Simulation summary

Sr5Ga2 [No. 15] by DFT (r2SCAN) → net moment 0.02 μB/formula unit
ferrous sulfate (FeSO4) [No. 62] by vdW-DF3-opt2 (remark: in its own antiferromagnetic order) → net moment 0.00 μB/formula unit
CuCo2Ni [No. 123] by DFT (LDA) (remark: another spin order may be lower) → net moment 3.76 μB/formula unit
ScTi2Nb5S12 [P321] by DFT (r2SCAN) → net moment 0.00 μB/formula unit
KBaIr [No. 164] by DFT (r2SCAN) → net moment 0.00 μB/formula unit
KSr3Mg4Rh2 [No. 6] by DFT (r2SCAN) → net moment 0.31 μB/formula unit
CaMnCo3B4 [No. 2] by DFT (r2SCAN) → net moment 0.00 μB/formula unit
SbSBr [Pnma] by HSE06+D3 → net moment 0.00 μB/formula unit
HfS3 [P21/m] by r²SCAN+D3 → net moment 0.00 μB/formula unit
NaLi2Al3Sb2Te2Br2 [No. 115] by r²SCAN+rVV10 → net moment 0.00 μB/formula unit
Fe6Ge5 [No. 12] by r²SCAN+rVV10 → net moment 12.48 μB/formula unit
CsKO [Cmcm] by DFT (r2SCAN) → net moment 0.00 μB/formula unit